Simulation summary

r²SCAN predicts that ordered Hf0.5Zr0.5C [P4/mmm] has an E_form of -1.04 eV per atom.